First-principles data

When CaMg2Au2Ga2 in R-3m is calculated with r2SCAN, the interband ε_2 at 0.5 eV is 38, the interband ε_2 at 0.75 eV is 45, the interband ε_2 at 1 eV is 32, the interband ε_2 at 1.25 eV is 22, the interband ε_2 at 1.5 eV is 14 and the interband ε_2 at 2 eV is 6.1.
We ran r2SCAN on VCr2Ir3 in Cmmm and found that its interband ε_2 at 3 eV is 27 and its interband ε_2 at 5 eV is 9.8.
We ran r2SCAN on Th2CmO6 in P-3m1 and found that its interband ε_2 at 0.5 eV is 0.92, its interband ε_2 at 0.75 eV is 0.37, its interband ε_2 at 1 eV is 0.62, its interband ε_2 at 1.25 eV is 0.96, its interband ε_2 at 1.5 eV is 1.5 and its interband ε_2 at 2 eV is 1.2.
We ran r2SCAN on Ti3Ir2Ga3 in P-62m and found that its interband ε_2 at 3 eV is 20 and its interband ε_2 at 5 eV is 12.
We ran r2SCAN on Cu2AgAu in Fm-3m and found that its interband ε_2 at 0.5 eV is 64, its interband ε_2 at 0.75 eV is 14, its interband ε_2 at 1 eV is 5.1, its interband ε_2 at 1.25 eV is 2.4, its interband ε_2 at 1.5 eV is 1.5 and its interband ε_2 at 2 eV is 4.8.
When Ta2Ru5ZnB2 in P4/mbm is calculated with r2SCAN, the interband ε_2 at 0.5 eV is 35, the interband ε_2 at 0.75 eV is 18, the interband ε_2 at 1 eV is 19, the interband ε_2 at 1.25 eV is 20, the interband ε_2 at 1.5 eV is 22 and the interband ε_2 at 2 eV is 25.
We ran r2SCAN on PuZn2 in Fd-3m and found that its interband ε_2 at 3 eV is 13 and its interband ε_2 at 5 eV is 5.5.
We ran r2SCAN on Zr4Ru7Ge6 in Im-3m and found that its interband ε_2 at 3 eV is 22 and its interband ε_2 at 5 eV is 11.
When IrAu4Zn5 in P4/mmm is calculated with r2SCAN, the interband ε_2 at 0.5 eV is 81, the interband ε_2 at 0.75 eV is 52, the interband ε_2 at 1 eV is 43, the interband ε_2 at 1.25 eV is 26, the interband ε_2 at 1.5 eV is 19 and the interband ε_2 at 2 eV is 10.
When HfPd7As2 in I4/mmm is calculated with r2SCAN, the interband ε_2 at 0.5 eV is 31, the interband ε_2 at 0.75 eV is 21, the interband ε_2 at 1 eV is 20, the interband ε_2 at 1.25 eV is 15, the interband ε_2 at 1.5 eV is 22 and the interband ε_2 at 2 eV is 27.
When TaNbMn2 in Fm-3m is calculated with r2SCAN, the interband ε_2 at 3 eV is 28 and the interband ε_2 at 5 eV is 18.
We ran r2SCAN on Au4AlGe in C2/c and found that its interband ε_2 at 0.5 eV is 135, its interband ε_2 at 0.75 eV is 87, its interband ε_2 at 1 eV is 55, its interband ε_2 at 1.25 eV is 39, its interband ε_2 at 1.5 eV is 31 and its interband ε_2 at 2 eV is 20.
We ran r2SCAN on Rh2NbGa in I4/mmm and found that its interband ε_2 at 0.5 eV is 48, its interband ε_2 at 0.75 eV is 36, its interband ε_2 at 1 eV is 26, its interband ε_2 at 1.25 eV is 24, its interband ε_2 at 1.5 eV is 24 and its interband ε_2 at 2 eV is 24.
We ran r2SCAN on Pd2TiAl in P4/mmm and found that its interband ε_2 at 0.5 eV is 56, its interband ε_2 at 0.75 eV is 43, its interband ε_2 at 1 eV is 30, its interband ε_2 at 1.25 eV is 24, its interband ε_2 at 1.5 eV is 17 and its interband ε_2 at 2 eV is 13.
When CuAgZn in P4/nmm is calculated with r2SCAN, the interband ε_2 at 0.5 eV is 49, the interband ε_2 at 0.75 eV is 25, the interband ε_2 at 1 eV is 19, the interband ε_2 at 1.25 eV is 11, the interband ε_2 at 1.5 eV is 7.6 and the interband ε_2 at 2 eV is 1.9.
When V6RuGa in Pm-3 is calculated with r2SCAN, the interband ε_2 at 0.5 eV is 106, the interband ε_2 at 0.75 eV is 83, the interband ε_2 at 1 eV is 70, the interband ε_2 at 1.25 eV is 61, the interband ε_2 at 1.5 eV is 46 and the interband ε_2 at 2 eV is 29.